First-principles data

compound; space group; functional; result
Cs1 Np1 Se3 Zn1; Cmcm, orthorhombic; r2SCAN+rVV10 shifted to the HSE06 gap; "zero-frequency electronic refractive index 2.35; ε∞ 5.54; RI at 589 nm 2.57; Δn (long-wavelength limit) 0.293; optical birefringence at 589 nm 0.531; direct absorption edge (α = 1 μm⁻¹) 1.85 eV"
Mg1 O7 Si2 Sr2; P21/c, monoclinic; r2SCAN meta-GGA; "avg. Bader vol. (Sr) 17.0 Å³; avg. Bader vol. (Mg) 5.0 Å³; avg. Bader vol. (Si) 2.8 Å³; avg. Bader vol. (O) 16.8 Å³"